{"formula": "YZrO3", "sg": "C2", "xc": "Boltzmann equation in r²SCAN", "off-diagonal share of the lattice thermal conductivity at 300 K from r2SCAN Boltzmann transport [%]": 28.13, "max-to-min anisotropy ratio of the phonon thermal conductivity at 300 K from r²SCAN BTE calculations": 1.11, "r2SCAN BTE phonon thermal conductivity κph in the direction of poorest heat conduction at 300 K [W/(m·K)]": 2.61, "average relative linewidth ⟨Γ/ω⟩ at 300 K from the r2SCAN phonon Boltzmann equation [%]": 3.78, "lattice thermal conductivity (κxx + κyy + κzz)/3 at 300 K (r2SCAN, BTE) [W/(m·K)]": 2.74, "direction-averaged κL (r2SCAN, 300 K, 50 nm grains) [W/(m·K)]": 1.8}
{"formula": "Be2GeSiN4", "sg": "I-4", "xc": "r2SCAN", "centroid of the Be-projected phonon DOS [cm^-1]": 619, "centroid of the Ge-projected phonon DOS [cm^-1]": 297, "centroid of the Si-projected phonon DOS [cm^-1]": 542, "centroid of the N-projected phonon DOS [cm^-1]": 660}
{"formula": "orthorhombic Cs3 F8 Mo1", "sg": "No. 36", "xc": "r²SCAN+U", "average QTAIM atomic volume of Cs [Å³]": 35.0, "average QTAIM atomic volume of Mo [Å³]": 9.0, "average QTAIM atomic volume of F [Å³]": 15.7}
{"formula": "monoclinic Bi1 Mn1 O6 Sb1 Sr1", "sg": "No. 7", "xc": "r²SCAN+U", "VB1–VB2 splitting in the spin channel of the VBM [eV]": 0.00}
{"formula": "orthorhombic Al1 Bi2 K2 Na1", "sg": "No. 72", "xc": "r²SCAN+rVV10", "electric field gradient Vzz at K [×10²¹ V/m²]": -1.02, "K quadrupolar asymmetry parameter ηQ": 0.03, "size of the K NMR quadrupolar coupling CQ [MHz]": 1.49, "highest zero-field quadrupole resonance frequency of the K nuclei [MHz]": 0.746, "electric field gradient Vzz at Na [×10²¹ V/m²]": 0.65, "Na quadrupolar asymmetry parameter ηQ": 0.16}
{"formula": "orthorhombic Cu1 Ga1 Ni1 Pt1", "sg": "No. 47", "xc": "r2SCAN", "nearest-neighbour bond length d(Ni–Ga) [Å]": 2.60, "nearest-neighbour bond length d(Pt–Cu) [Å]": 2.60}
{"formula": "RbZn13", "sg": "Fm-3c", "xc": "r2SCAN", "incompressibility [GPa]": 75}
{"formula": "Imma MgB7(011) on I4/mmm Ba2PbO4(110)", "xc": "r²SCAN+rVV10 with HSE06 band edges", "valence band offset Ev(film) − Ev(substrate) [eV]": 1.31, "conduction band offset Ec(film) − Ec(substrate) [eV]": 1.05}